Q: What does r2SCAN+rVV10 with HSE06 band edges give for orthorhombic CaTiO₃ (010)/cubic BaO (100)?
A: The valence offset (film less substrate) is -0.587 eV and the conduction offset (film less substrate) is 0.113 eV.

Task: estimate the r2SCAN+rVV10 with HSE06 band edges result for trigonal La₂O₂S (0001)/trigonal Pr₂O₃ (0001) (remark: 4f levels left out).
Answer: valence offset (film less substrate) 0.858 eV and conduction offset (film less substrate) -0.255 eV

Q: What does r2SCAN+rVV10 with HSE06 band edges give for tetragonal GeO₂ (100)/monoclinic Sc₂Si₂O₇ (110)?
A: The valence offset (film less substrate) is -1.11 eV and the conduction offset (film less substrate) is -3.75 eV.

Q: What does r2SCAN+rVV10 with HSE06 band edges give for orthorhombic SiSe₂ (010)/hexagonal MoTe₂ (0001)?
A: The valence offset (film less substrate) is -1.22 eV and the conduction offset (film less substrate) is 0.232 eV.

Q: What does r2SCAN+rVV10 with HSE06 band edges give for P42/nmc HgI2(001) on P63/mmc WSe2(0001)?
A: The valence offset (film less substrate) is -1.10 eV and the conduction offset (film less substrate) is -0.749 eV.

Q: What does r2SCAN+rVV10 with HSE06 band edges give for rhombohedral BaSnF₆ (011̄2)/orthorhombic ZnO₂H₂ (001)?
A: The valence offset (film less substrate) is -2.80 eV and the conduction offset (film less substrate) is 0.03 eV.

Task: estimate the r2SCAN+rVV10 with HSE06 band edges result for tetragonal WO₃ (001)/cubic NdN (100) (remark: 4f levels left out).
Answer: valence offset (film less substrate) -2.32 eV and conduction offset (film less substrate) -1.15 eV

Q: What does r2SCAN+rVV10 with HSE06 band edges give for tetragonal ZnCN₂ (110)/orthorhombic BaPdS₂ (110)?
A: The valence offset (film less substrate) is -1.20 eV and the conduction offset (film less substrate) is 2.52 eV.

Task: estimate the r2SCAN+rVV10 with HSE06 band edges result for Pm-3m KMnF3(110) on P-43m Cu3TaSe4(110).
Answer: valence offset (film less substrate) -1.39 eV and conduction offset (film less substrate) 1.29 eV

Task: estimate the r2SCAN+rVV10 with HSE06 band edges result for R-3m Cs2O(0001) on P-3m1 Ge2Sb2Te5(0001).
Answer: valence offset (film less substrate) -0.07 eV and conduction offset (film less substrate) 1.87 eV

Q: What does r2SCAN+rVV10 give for tetragonal ZnSiAs₂ (110)/cubic ZnSe (110) (remark: not checked against measurements)?
A: The valence offset (film less substrate) is 0.77 eV and the conduction offset (film less substrate) is 0.32 eV.

Q: What does r2SCAN+rVV10 with HSE06 band edges give for monoclinic HfZrO₄ (001) [ferroelectric hafnia (100)]/orthorhombic Si₂N₂O (110)?
A: The valence offset (film less substrate) is -1.46 eV and the conduction offset (film less substrate) is -2.39 eV.

Task: estimate the r2SCAN+rVV10 with HSE06 band edges result for cubic NaBr (100)/rhombohedral Sr₂NI (0001).
Answer: valence offset (film less substrate) -1.53 eV and conduction offset (film less substrate) 1.01 eV

Q: What does r2SCAN+rVV10 with dielectric-dependent hybrid r2SCAN band edges give for F-43m CdSe(110) on I-42d CuAlTe2(110)?
A: The valence offset (film less substrate) is -1.15 eV.

Task: estimate the r2SCAN+rVV10 with HSE06 band edges result for cubic KH (100)/tetragonal BaTiO₃ (100).
Answer: valence offset (film less substrate) 0.525 eV and conduction offset (film less substrate) 1.75 eV

Task: estimate the r2SCAN+rVV10 with HSE06 band edges result for R-3m NaScO2(10-14) on F-43m CdTe(110).
Answer: valence offset (film less substrate) -1.56 eV and conduction offset (film less substrate) 2.93 eV